Computed values

With r2SCAN, we obtain for monoclinic Ti3NbSi8 (Cm, No. 8) a formation energy of -0.52 eV/atom.